{"compound": "ScAlN2", "space_group": "P-4m2", "system": "-1.6% biaxial strain in the (001) plane", "method": "DFT (PBEsol)", "remark": "without LO-TO splitting", "top optical phonon [cm⁻¹]": 676}